First-principles data

Within r2SCAN+rVV10, YInBi2 [P4/mmm] is found to have a distance to the convex hull of 150 meV per atom, a cohesive energy (E_coh) of 3.46 eV atom⁻¹, a DOS at EF of 0.56 per eV per atom, a band value of the electronic specific heat coefficient of 5.28 mJ/(mol K²), a calculated density of 9.26 g/cm³ and a formation energy per atom including spin-orbit coupling of -0.433 eV atom⁻¹. Within r²SCAN, YNiSn₄ [Cmmm] is found to have a distance to the convex hull of 55 meV per atom, a cohesive energy (E_coh) of 3.98 eV atom⁻¹, a DOS at EF of 0.37 per eV per atom, a band value of the electronic specific heat coefficient of 5.16 mJ/(mol K²), a calculated density of 7.41 g/cm³ and a formation energy per atom including spin-orbit coupling of -0.346 eV atom⁻¹. Within r²SCAN, Hf₂GaSi [P2₁/m] is found to have a distance to the convex hull of 0.0 meV per atom, a cohesive energy (E_coh) of 5.81 eV atom⁻¹, a DOS at EF of 0.38 per eV per atom, a band value of the electronic specific heat coefficient of 3.56 mJ/(mol K²), a calculated density of 10.68 g/cm³ and a formation energy per atom including spin-orbit coupling of -0.757 eV atom⁻¹. Within r²SCAN, Ac₂AuO₂ [I4/mmm] is found to have a distance to the convex hull of 0.0 meV per atom, a cohesive energy (E_coh) of 5.94 eV atom⁻¹, a DOS at EF of 0.34 per eV per atom, a band value of the electronic specific heat coefficient of 3.95 mJ/(mol K²), a calculated density of 9.63 g/cm³ and a formation energy per atom including spin-orbit coupling of -2.701 eV atom⁻¹. PaPuV₂O₈ [P1] was studied in r²SCAN, where its distance to the convex hull equals 46 meV per atom, its cohesive energy (E_coh) equals 6.69 eV atom⁻¹, its DOS at EF equals 0.20 per eV per atom, its band value of the electronic specific heat coefficient equals 5.6 mJ/(mol K²), its calculated density equals 8.31 g/cm³ and its formation energy per atom including spin-orbit coupling equals -3.228 eV atom⁻¹. Within r²SCAN, Sr₂Au₇Zn₁₂ [P6̄] is found to have a distance to the convex hull of 18 meV per atom, a cohesive energy (E_coh) of 2.53 eV atom⁻¹, a DOS at EF of 0.30 per eV per atom, a band value of the electronic specific heat coefficient of 15.1 mJ/(mol K²), a calculated density of 10.29 g/cm³ and a formation energy per atom including spin-orbit coupling of -0.392 eV atom⁻¹. Er₃Cu₄Ge₄ [Immm] was studied in r²SCAN, where its distance to the convex hull equals 0.0 meV per atom, its DOS at EF equals 0.19 per eV per atom, its band value of the electronic specific heat coefficient equals 4.8 mJ/(mol K²) and its calculated density equals 9.28 g/cm³. Within r²SCAN, LaPtAl [Pnma] is found to have a distance to the convex hull of 0.0 meV per atom, a cohesive energy (E_coh) of 5.53 eV atom⁻¹, a DOS at EF of 0.42 per eV per atom, a band value of the electronic specific heat coefficient of 3.00 mJ/(mol K²), a calculated density of 9.18 g/cm³ and a formation energy per atom including spin-orbit coupling of -1.115 eV atom⁻¹.